Compound  Symmetry  Method  Remark  Result
orthorhombic hafnium zinc nitride (Hf₃ZnN)  Cmcm  DFT (r2SCAN)  -  unit-cell volume 325.0 Å³; number of atoms in the cell 20; volume per atom 16.25 Å³
monoclinic Mg₅RhHg intermetallic  C2/m  SOGGA  -  unit-cell volume 278.0 Å³; number of atoms in the cell 14
monoclinic BaPuAs₂O₈  C2/m  DFT (r2SCAN)  -  unit-cell volume 396.2 Å³; number of atoms in the cell 24; volume per atom 16.51 Å³
tetragonal Y₈Ge₅Sb  I4̄  DFT (r2SCAN)  -  unit-cell volume 707.3 Å³; number of formula units Z 2
cinnabar-type mercury selenide  P3₂21  PET-OMat-S+D3(BJ) (machine-learned potential)  -  unit-cell volume (Z = 3) 155.4 Å³
tetragonal silver bismuth sulfide  P4̄m2  hybrid DFT (HSE06)  -  unit-cell volume 113.2 Å³; number of formula units Z 1
rhombohedral ScCdAsS  R3m  mBEEF  -  unit-cell volume (hexagonal axes, Z = 3) 329.5 Å³
B2 TiRu  Pm-3m  vdW-DF2  -  unit-cell volume 30.96 Å³; number of atoms in the cell 2
trigonal MoTiSi₃C₅  P3m1  DFT (PBEsol)  -  unit-cell volume 113.0 Å³; number of atoms in the cell 10
KBeAlF6  F-43m  DFT (PBE)  -  unit-cell volume (Z = 4) 401.4 Å³
orthorhombic calcium zirconate  Cmcm  MACE-MPA-0 (machine-learned potential)  -  unit-cell volume 262.5 Å³; number of atoms in the cell 20
trigonal hafnium zirconium tin telluride (Hf₂ZrSn₂Te₁₀)  P3̄m1  r²SCAN+D3(BJ)  -  unit-cell volume (15 atoms) 475.1 Å³
monoclinic indium gallium aluminum oxide (In₂GaAlO₆)  Cm  DFT (PBEsol)  -  unit-cell volume 232.2 Å³; number of formula units Z 2; volume per atom 11.61 Å³
Ruddlesden-Popper SrLa2Al2O7  I4/mmm  PBE0  -  unit-cell volume (24 atoms) 287.8 Å³; volume per atom 11.99 Å³
monoclinic ordered Ga₀.₂Al₀.₈P₀.₂As₀.₈  Cm  DFT (PBEsol)  -  unit-cell volume 445.9 Å³; number of atoms in the cell 20
monoclinic hafnium palladium silicide (HfPdSi)  P2₁/m  MACE-MPA-0 (machine-learned potential)  -  unit-cell volume 291.8 Å³; number of formula units Z 6
K3MnSc3Se8  R-3m  r²SCAN+rVV10  -  unit-cell volume (hexagonal axes, Z = 3) 1192 Å³
triclinic copper gallium molybdenum oxide (Cu₈Ga₇MoO₁₆)  P1  r²SCANh  -  unit-cell volume (Z = 1) 375.7 Å³
Hf6TaNbAl4  C2/m  HSEsol  -  unit-cell volume 448.6 Å³; number of atoms in the cell 24
tetragonal calcium cobalt germanide (CaCo₂Ge₂)  I4/mmm  DFT (r2SCAN)  -  unit-cell volume (10 atoms) 159.3 Å³
rhombohedral indium(III) selenide  R3m  r²SCAN+rVV10  -  unit-cell volume (hexagonal axes, Z = 3) 409.3 Å³; volume per atom 27.29 Å³
monoclinic Bi₂O₈Se₂  C2/c  HSE06+D3  -  unit-cell volume 1381 Å³; number of formula units Z 8; volume per atom 14.39 Å³
tetragonal Hg₄S₂SeTe  P4̄m2  DFT (PBEsol)  -  unit-cell volume 228.6 Å³; number of formula units Z 1; volume per atom 28.58 Å³
triclinic barium chromium hafnium oxide (BaCrHfO₆)  P1  DFT (r2SCAN)  -  unit-cell volume 1053 Å³; number of atoms in the cell 72
copper  -  DFT (PBE)  -  unit-cell volume 48.35 Å³; number of atoms in the cell 4
monoclinic vanadium monoxide  Cm  r²SCAN+U  -  unit-cell volume (Z = 26) 522.6 Å³; volume per atom 10.05 Å³
Ni2ZrSn  Fm-3m  DFT (PBE)  -  unit-cell volume 251.8 Å³; number of atoms in the cell 16; volume per atom 15.74 Å³
NaSrZrBiO6  F-43m  WC  -  unit-cell volume 574.3 Å³; number of atoms in the cell 40
RhCu  I41/amd  SevenNet-l3i5 (machine-learned potential)  -  unit-cell volume (Z = 4) 105.1 Å³
Cr7Sn  I4/mmm  SevenNet-0 (machine-learned potential)  doubtful: it relaxed to a cell whose proportions differ from the given one's by over 8%  unit-cell volume (Z = 2) 207.2 Å³
wolframite-type magnesium tungstate  P2/c  DFT (r2SCAN)  -  unit-cell volume (Z = 2) 131.3 Å³; volume per atom 10.94 Å³
tetragonal pentamolybdenum trisilicide  -  optB86b-vdW  -  unit-cell volume 457.0 Å³; number of atoms in the cell 32